Simulation summary

## MnCo3Ga2 (space group P-3m1), (0001) surface, half a plane of Co termination above Ga
r²SCAN results
electron work function: 4.38 eV

## Sr3Ni4Sb4 (space group I-43m)
r²SCAN results
Fermi-level DOS including spin-orbit effects: 0.57 per eV per atom

## Ti5Nb2 (space group C2/c)
r²SCAN results
average volume per atom: 17.6 A^3/atom

## TiMoS2Se2 (space group P-6m2)
LDA results
bulk modulus K: 59 GPa